{"formula": "CoNi2Si6(13-3) slab", "sg": "C2/c", "case": "no spin", "xc": "DFT-PBEsol", "work function [eV]": 4.93}
{"formula": "Cu2CdSnSe3Te", "sg": "Cm", "xc": "DFT-r2SCAN", "calculated band gap [eV]": 0.00}
{"formula": "Im-3m Na(100) on Cmmm Ta5B6(111)", "xc": "r2SCAN+rVV10", "work of separation [J/m²]": 1.32, "shortest distance across [Å]": 2.60, "contact potential [eV]": -1.74}
{"formula": "WO(P2O7)", "sg": "C2/m", "case": "Ta on W's site", "xc": "r2SCAN+rVV10 with HSE06 band edges", "transition level below conduction band (+1/0) [eV]": 3.13, "transition level above valence band (0/-1) [eV]": 1.27, "transition level below conduction band (0/-1) [eV]": 2.33}
{"formula": "BaPtBiO6", "sg": "P312", "xc": "DFT-HSE06", "density of states within about 0.2 eV of the Fermi level [states/eV per atom]": 0.747}
{"formula": "Sc2S3", "sg": "R-3c", "experiment": "Sc2S3 (Fddd): formation enthalpy -1171.5 kJ/mol (298 K)", "xc": "DFT-r2SCAN", "formation energy [eV/atom]": -2.16}
{"formula": "Ta2VW3", "sg": "P4/mmm", "xc": "PBEsol+DMFT", "largest lasting moment of a d shell in the paramagnet [μB]": 0.141, "largest instantaneous moment of a d shell [μB]": 1.782, "mass enhancement of the quasiparticles": 1.048}
{"formula": "TlErTe2", "sg": "R-3m", "xc": "r2SCAN+rVV10", "electrons per atom (filled shells, Tl 6s)": 1.9, "band centre from the valence band top (filled shells, Tl 6s) [eV]": -5.54, "electrons per atom (filled shells, Tl 6p)": 1.0, "electrons per atom (filled shells, Er 5d)": 1.9, "electrons per atom (filled shells, Te 5s)": 1.7, "band centre from the valence band top (filled shells, Te 5s) [eV]": -11.39}
{"formula": "WAl4(001) slab", "sg": "Cm", "case": "terminated by W over 2 Al", "xc": "DFT-r2SCAN", "work function [eV]": 3.80}
{"formula": "orthorhombic CuFe2S3", "xc": "DFT-r2SCAN", "rms displacement along one axis at 0 K (Cu) [Å]": 0.052, "rms displacement along one axis at 0 K (Fe) [Å]": 0.047, "rms displacement along one axis at 0 K (S) [Å]": 0.052}
{"formula": "CrFe2", "sg": "P-3m1", "xc": "DFT-r2SCAN", "bulk modulus [GPa]": 192}
{"formula": "ordered LaP0.8Sb0.2", "sg": "C2/m", "xc": "MS-PBEl", "density of states within about 0.4 eV of the Fermi level [states/eV per atom]": 0.141}
{"formula": "MnWO4", "sg": "P2/c", "xc": "r2SCAN+D3", "remark": "D3 may have made this false; in its own antiferromagnetic order", "magnetic moment [μB/atom]": 0.00}
{"formula": "CeInTe2", "sg": "R-3m", "xc": "r2SCAN+rVV10", "hole mass (in the ab plane) [m_e]": 0.39, "hole mass (along c) [m_e]": 0.28}
{"formula": "Na4CuPoO6", "sg": "C2/c", "xc": "r2SCAN+U", "formation energy [eV/atom]": -1.46}
{"formula": "SnSe2", "sg": "I-42d", "experiment": "SnSe2 (trigonal, P-3m1): density 6.01 g/cm³", "xc": "r2SCAN+rVV10", "shear modulus [GPa]": 11.2, "Young's modulus [GPa]": 28.2, "Poisson ratio": 0.26, "density [g/cm³]": 5.03, "hydrostatic bulk modulus [GPa]": 16.8, "universal anisotropy index": 3.2}